Simulation summary

With rev-vdW-DF2, we obtain for Bi4As2Se3 (P-3m1) (uniaxial [1-100] strain of +1.5%, laterally clamped) a strain-induced change in total energy of 1.859 meV/atom and a uniaxial stress (tension positive) of 1.422 GPa. Calculations on In5GaN2As4 (Cm) (-3% biaxial strain in the (010) plane) with PET-OMAD-S (machine-learned potential) yield a strain-induced change in total energy of 15.32 meV/atom and an average in-plane stress (σxx + σyy)/2 (tensile > 0) of -3.577 GPa. With r2SCAN, we obtain for MgO (Fm-3m) (uniaxial [111] strain of +1.5%, laterally clamped) a strain-induced change in total energy of 2.252 meV/atom and a uniaxial stress (tension positive) of 5.648 GPa. With SevenNet-l3i5+D3(BJ) (machine-learned potential), we obtain for C4H12Br6O4Ta2 (P-1) (-4.5% biaxial strain parallel to (001), zero out-of-plane strain) (remark: doubtful: it relaxed to a cell whose proportions differ from the given one's by over 8%) a strain-induced change in total energy of 7.930 meV/atom and an average in-plane stress (σxx + σyy)/2 (tensile > 0) of -2.269 GPa. With vdW-DF2, we obtain for AuPS2 (Pm) ((100) plane strained biaxially by +1%) a strain-induced change in total energy of 1.419 meV/atom and an average in-plane stress (σxx + σyy)/2 (tensile > 0) of 0.941 GPa. With MACE-MPA-0 (machine-learned potential), we obtain for Tl2MnSnTe4 (I-42m) ((001) plane strained biaxially by +1%) a strain-induced change in total energy of 0.754 meV/atom and an average in-plane stress (σxx + σyy)/2 (tensile > 0) of 0.348 GPa. With PET-OMat-S (machine-learned potential), we obtain for In2SnS (I-42d) ((001) plane strained biaxially by +1.5%) a strain-induced change in total energy of 1.898 meV/atom and an average in-plane stress (σxx + σyy)/2 (tensile > 0) of 0.628 GPa. With r2SCAN, we obtain for foordite (SnNb2O6) (uniaxial strain ∥ [100]: -1.2%) a strain-induced change in total energy of 0.851 meV/atom and a uniaxial stress (tension positive) of -1.738 GPa. Calculations on Mg2Hg5S7 (R3m) (sheared by +3% between the [0001] and [1-100] axes) with PBEsol yield a strain-induced change in total energy of 0.973 meV/atom and a shearing stress (τ) of 0.427 GPa. Calculations on Sr2Sb2O2S3 (C2/m) ((001) plane strained biaxially by -1.2%) with PBEsol+D3 yield a strain-induced change in total energy of 2.314 meV/atom and an average in-plane stress (σxx + σyy)/2 (tensile > 0) of -1.539 GPa. With PBEsol, we obtain for Tl2BaSn2Te4 (C2/m) (uniaxial [010] strain of +3%, laterally clamped) a strain-induced change in total energy of 4.785 meV/atom and a uniaxial stress (tension positive) of 1.429 GPa. Calculations on ordered SrRu2GeAs0.5P0.5 (Amm2) ((100) plane strained biaxially by +2%) with PBEsol yield a strain-induced change in total energy of 8.786 meV/atom and an average in-plane stress (σxx + σyy)/2 (tensile > 0) of 3.684 GPa. Calculations on ordered In0.5Ga0.5As0.25Sb0.75 (Pmm2) ((100) plane strained biaxially by -2%) with SG4 yield a strain-induced change in total energy of 6.667 meV/atom and an average in-plane stress (σxx + σyy)/2 (tensile > 0) of -1.801 GPa. Calculations on PdPbI6 (R-3m) ((0001) plane strained biaxially by -0.75%) with r2SCAN yield a strain-induced change in total energy of 0.250 meV/atom and an average in-plane stress (σxx + σyy)/2 (tensile > 0) of -0.137 GPa. Calculations on tetradymite-type Bi2Te2Se (uniaxial [1-100] strain of +3%, laterally clamped) with optB86b-vdW yield a strain-induced change in total energy of 6.317 meV/atom and a uniaxial stress (tension positive) of 2.040 GPa. With PET-OMat-S (machine-learned potential), we obtain for Cu3SbS4 (P-43m) (uniaxial strain ∥ [111]: +2.4%) a strain-induced change in total energy of 2.762 meV/atom and a uniaxial stress (tension positive) of 1.869 GPa.